{"formula": "CaIn₂As₂", "sg": "P6₃/mmc", "xc": "PET-OMat-S (machine-learned potential)", "unit-cell volume (Z = 2) [Å³]": 276.4, "volume per atom [Å³]": 27.64}
{"formula": "Sc2Si3N4O3", "sg": "P-421m", "xc": "MACE-MPA-0 (machine-learned potential)", "cell volume (24 atoms) [Å³]": 273.6}
{"formula": "Ni₆B", "sg": "Ccce", "xc": "r2SCAN", "unit cell volume (Z = 4) [Å³]": 275.2}
{"formula": "ZnInGaAs₂S", "sg": "Cm", "xc": "r2SCAN", "volume of the conventional unit cell (12 atoms) [Å³]": 282.7}
{"formula": "MoTa₂V₃C₃", "sg": "P3m1", "xc": "PET-OMat-S (machine-learned potential)", "volume of the unit cell (Z = 1) [Å³]": 110.0}
{"formula": "YZnFeO₄", "sg": "R3m", "xc": "PBEsol", "conventional cell volume (hexagonal axes, Z = 3) [Å³]": 255.8}
{"formula": "LiNbRhIn", "sg": "F-43m", "xc": "r²SCAN+rVV10", "volume of the conventional unit cell [Å³]": 249.1, "number of atoms in the cell": 16, "volume per atom [Å³]": 15.57}
{"formula": "YHfZr2", "sg": "P3m1", "xc": "MACE-MPA-0 (machine-learned potential)", "cell volume [Å³]": 298.8, "number of formula units Z": 3}
{"formula": "RbLi3TiO4", "sg": "P-1", "xc": "r2SCAN", "cell volume [Å³]": 230.2, "number of formula units Z": 2}
{"formula": "Ru₂Cu₂Co", "sg": "Immm", "xc": "HSE06", "remark": "doubtful: it relaxed to a cell whose proportions differ from the given one's by over 8%", "unit-cell volume [Å³]": 131.1, "number of formula units Z": 2}
{"formula": "RbLaSe₂", "sg": "R3̄m", "xc": "PBEsol", "unit cell volume (hexagonal axes) [Å³]": 396.3, "number of formula units Z": 3}
{"formula": "Mg₂Ir₃Zn₃", "sg": "Amm2", "xc": "PBEsol", "volume of the conventional unit cell (16 atoms) [Å³]": 235.5}
{"formula": "TaNbN₂", "sg": "Pm", "xc": "PBEsol", "unit-cell volume [Å³]": 135.0, "number of formula units Z": 3}
{"formula": "NpZr₂F₁₁", "sg": "Ibam", "xc": "r²SCAN+U", "cell volume [Å³]": 873.0, "number of formula units Z": 4}
{"formula": "Zr₂W₃TiC₆", "sg": "P4mm", "xc": "SG4", "volume of the unit cell [Å³]": 130.7, "number of atoms in the cell": 12}
{"formula": "NiMn", "sg": "R3̄m", "xc": "MACE-MPA-0 (machine-learned potential)", "unit cell volume (hexagonal axes) [Å³]": 68.50, "number of formula units Z": 3}
{"formula": "MnWF₆", "sg": "R3̄", "xc": "PBEsol", "remark": "doubtful", "volume of the conventional unit cell (hexagonal axes, Z = 3) [Å³]": 375.4}
{"formula": "Ba₂ZrSnO₆", "sg": "P4/mmm", "xc": "rigid-ion Morse (force field)", "unit cell volume [Å³]": 144.3, "number of formula units Z": 1, "volume per atom [Å³]": 14.43}
{"formula": "Sc2NiC4", "sg": "Ibam", "xc": "SevenNet-l3i5 (machine-learned potential)", "volume of the unit cell [Å³]": 310.9, "number of atoms in the cell": 28}
{"formula": "CsFe2AsSe", "sg": "I4mm", "xc": "r2SCAN", "cell volume V [Å³]": 246.1, "number of atoms in the cell": 10}
{"formula": "Ba₂SrV₂O₈", "sg": "R3̄m", "xc": "PET-OMat-S+D3(BJ) (machine-learned potential)", "cell volume (hexagonal axes, 39 atoms) [Å³]": 614.4, "volume per atom [Å³]": 15.75}
{"formula": "Cs₂PtC₂", "sg": "P3̄m1", "xc": "PBEsol", "conventional cell volume [Å³]": 139.8, "number of atoms in the cell": 5}
{"formula": "LaLu₅Ru₄Ni₂", "sg": "I4/mmm", "xc": "HSEsol", "unit cell volume (Z = 2) [Å³]": 437.9}
{"formula": "C₆H₆In₂F₂O₄", "sg": "P1̄", "xc": "r²SCAN+D3(BJ)", "cell volume V (Z = 1) [Å³]": 213.9}
{"formula": "ilmenite-type CaSnO₃", "xc": "HSE06+D3", "unit cell volume (hexagonal axes) [Å³]": 390.3, "number of atoms in the cell": 30, "volume per atom [Å³]": 13.01}
{"formula": "Ta2Fe3Al", "sg": "P63/mmc", "xc": "r2SCAN", "volume of the unit cell (12 atoms) [Å³]": 163.9}
{"formula": "Sn₄Ge₉Si₃", "sg": "Cm", "xc": "PBE", "unit cell volume [Å³]": 831.3, "number of atoms in the cell": 32, "volume per atom [Å³]": 25.98}
{"formula": "Ga2Al2TeSe5", "sg": "Cm", "xc": "rVV10", "volume of the conventional unit cell [Å³]": 499.3, "number of atoms in the cell": 20, "volume per atom [Å³]": 24.97}
{"formula": "Cs₂CoSiO₄", "sg": "Cmc2₁", "xc": "r²SCAN+U", "volume of the unit cell [Å³]": 594.2, "number of atoms in the cell": 32}
{"formula": "RbAuBr4", "sg": "P21/c", "xc": "PBEsol", "unit cell volume (Z = 2) [Å³]": 397.8}
{"formula": "Cs2CO3", "sg": "P21/c", "xc": "PBE+D3", "unit-cell volume (24 atoms) [Å³]": 516.7}
{"formula": "Fe₅PtPdNi₃", "sg": "Amm2", "xc": "PET-OMat-S (machine-learned potential)", "unit-cell volume (Z = 2) [Å³]": 245.9}